elpasolite Rb₂KCrF₆ was studied in TASK, where its total magnetic moment per formula unit equals 3.0 μ_B. Within r2SCAN meta-GGA, Ba₂EuO₃Br (space group P4/nmm) is found to have a net magnetic moment of 6.00 μB/formula unit. VCrPt₂ (space group Cmmm) was studied in r2SCAN meta-GGA, where its net moment equals 0.00 μB/formula unit. Within GGA-PBEsol, MnFe₂Pt₄Ni₅ (space group Pmm2) (remark: another spin order may be lower) is found to have a total spin moment per formula unit of 14.23 μB. Within r2SCAN meta-GGA, Zr₄OsCu (space group I422) is found to have a net moment of 0.00 μB/formula unit. RuCo₄Ni₅ (space group P3m1) was studied in TM (remark: another spin order may be lower), where its total magnetization equals 9.40 μB per formula unit. Within r2SCAN meta-GGA, Ni₃In₇ (space group Im3̄m) is found to have a total spin moment of 0.00 μB/formula unit. Within r2SCAN meta-GGA, SmNbN₂ (space group Pnma) (remark: 4f moments left out) is found to have a total spin moment of 0.00 μB per formula unit. Ti₄SnSb (space group I4mm) was studied in r2SCAN meta-GGA, where its total magnetic moment per formula unit equals 0.00 μ_B. Within rev-vdW-DF2, SmSI (space group R3̄m) (remark: 4f moments left out) is found to have a total spin moment of 0.00 μB per formula unit. InZrTe₂ (space group P6̄m2) was studied in r2SCAN meta-GGA (remark: the magnetic order is undecided), where its magnetic moment equals 0.87 μB/formula unit. SrNpBr₆ (space group C2/m) was studied in r²SCAN+rVV10, where its magnetic moment per formula unit equals 3.00 μB. FeNi₃O₄ (space group Pm3̄m) was studied in GGA-PBE (remark: not the ground state), where its total magnetic moment equals 9.96 μB per formula unit. RhNi₃Pt (space group Cm) was studied in GGA-PBEsol (remark: another spin order may be lower), where its total magnetic moment equals 2.81 μB/formula unit. MgZnSnO₄ (space group P4₁22) was studied in r2SCAN meta-GGA, where its total spin moment equals 0.00 μB/formula unit. bismuth arsenide (space group R3m) was studied in r²SCAN+D4, where its total magnetic moment per formula unit equals 0.00 μ_B. Within r2SCAN meta-GGA, Sr3NiZn2Sb4 (space group R-3m) (remark: the magnetic order is undecided) is found to have a total magnetic moment per formula unit of 1.18 μ_B. MnFe2Pt2Ni5 (space group P4mm) was studied in r²SCAN+rVV10 (remark: another spin order may be lower), where its net magnetic moment equals 13.73 μB/formula unit. Within r²SCAN+rVV10, Cs₄Ta₂S₁₁ (space group Pca2₁) is found to have a net moment per formula unit of 0.00 μB. Ge₅Te₂ (space group P4̄m2) was studied in rev-vdW-DF2, where its magnetic moment equals 0.00 μB/formula unit. Within PBEsol+SOC, ErMoN₂ (space group R3̄m) (remark: not the ground state) is found to have a total magnetic moment per formula unit of 2.37 μ_B. Mo₂Co₂Ni (space group I4/mmm) was studied in DFT-LDA (remark: another spin order may be lower), where its total magnetic moment equals 2.37 μB/formula unit. Within GGA-PBE, CaMo2B6 (space group R-3m) is found to have a total magnetic moment per formula unit of 0.00 μB. Mg₂CdO₃ (space group P3̄m1) was studied in r2SCAN meta-GGA, where its magnetic moment equals 0.00 μB/formula unit. Within GGA-PBEsol, Mn₂IrPd (space group C2/m) is found to have a magnetic moment of 0.00 μB per formula unit. RuIr₂ZnGa₂Ge₂ (space group Pnna) was studied in r2SCAN meta-GGA, where its total spin moment equals 0.00 μB per formula unit. Within GGA-PBEsol, Re6Fe6AlGa3 (space group Fmm2) (remark: another spin order may be lower) is found to have a net moment per formula unit of 11.30 μB. Within GGA-PBEsol, Co₂Al₂GaSi (space group Imma) is found to have a magnetic moment of 0.10 μB/formula unit. Re₂B₃ (space group P6₃/mmc) was studied in r2SCAN meta-GGA, where its magnetic moment per formula unit equals 0.00 μB. Ba₄SrV₅O₁₄ (space group P3̄m1) was studied in PBE+U (remark: another spin order may be lower), where its total magnetization equals 4.99 μB per formula unit. HfTa2VRe4 (space group R-3m) was studied in r2SCAN meta-GGA, where its total spin moment per formula unit equals 0.00 μB. Within GGA-PBEsol, HoAs (space group Fm-3m) (remark: other calculations of this phase find no net moment) is found to have a total spin moment per formula unit of 3.84 μB.